Simulation summary

Q: What does HSE06 + spin-orbit coupling give for ScPdLaSe3 (P21/m)?
A: The thermoelectric power of the undoped crystal at 300 K is -61 μV/K, the thermoelectric power of the undoped crystal at 600 K is -61 μV/K and the thermoelectric power of the undoped crystal at 900 K is -68 μV/K.

Q: What does r2SCAN shifted to the HSE06 gap + spin-orbit coupling give for Na2BiAcF8 (Pmmm)?
A: The n∞ is 1.59, the ε∞ is 2.51, the refractive index at a wavelength of 589 nm is 1.60, the double refraction at long wavelengths is 0.023, the birefringence Δn at 589 nm is 0.025 and the Vd is 44.

Q: What does r2SCAN+rVV10 with HSE06 band edges give for Im-3m Na(110) on Pnma LaRhO3(110) (remark: this method failed a lab check: a barrier's change between two metals on one substrate)?
A: The Schottky barrier height for electrons is 0.328 eV and the Schottky barrier height for holes is 1.82 eV.

Q: What does DFT (r2SCAN) give for Ni3V (Pmmn) (remark: metallic, and in good metals electrons carry most of the heat)?
A: The bulk modulus divided by modulus of rigidity is 2.66, the vl is 6.44 km/s, the transverse wave speed cT is 3.22 km/s, the average speed of sound is 3.61 km/s, the TD is 486 K and the minimum lattice contribution to the thermal conductivity is 1.5 W m-1 K-1.

Q: What does rev-vdW-DF2 give for Bi2Ag2Pb2Se3S3 (Pm)?
A: The reciprocal of the direction-averaged inverse hole effective mass is 0.368 m0.

Q: What does DFT (r2SCAN) give for Al3Co2 (I4/mmm)?
A: The mean Bader basin volume V_Bader of Co is 20.1 Å³ and the mean Bader basin volume V_Bader of Al is 6.9 Å³.

Task: estimate the r2SCAN+rVV10 result for RbNa2ScBr6 (R3).
Answer: Sc NQCC (absolute value) 2.01 MHz and highest Sc NQR frequency 0.431 MHz

Task: estimate the DFT (PBEsol) result for Ti5NbC2N4 (Amm2).
Answer: lowest optical phonon frequency at Γ (imaginary shown as negative) 142.5 cm-1

Task: estimate the DFT (r2SCAN) result for CuTlCsF6 (Imma).
Answer: size of the spin moment per copper atom with spin-orbit interaction included 0.75 μ_B

Task: estimate the a learned potential result for melt-quenched amorphous Mg0.57Si0.43O1.43.
Answer: dens. 2.700 g/cm3, total atom concentration 80.95 atoms/nm³ and average cation coordination number 4.478

Q: What does r2SCAN+U+rVV10 give for VSn2RbBr8 (P-1)?
A: The energy above the convex hull is 40 meV per atom, the crystallographic density Dx is 4.33 g/cm3 and the ΔEf with SOC is -1.092 eV/atom.

Q: What does DFT (r2SCAN) give for WIrO6 (P21/c) (absolute temperature 600 K)?
A: The median mean free path of heat-carrying phonons is 7.5 nm, the median group speed of heat-conducting phonon modes is 4.2 km/s and the τ_median of heat-conducting phonons is 1.6 ps.